Computed values

[DFT (r2SCAN)] Γ-Fe4Zn9: volume of the conventional unit cell (Z = 4) = 703.6 Å³
[DFT-PBE] LaSn3 (P63/mmc): conventional cell volume = 226.3 Å³, number of atoms in the cell = 8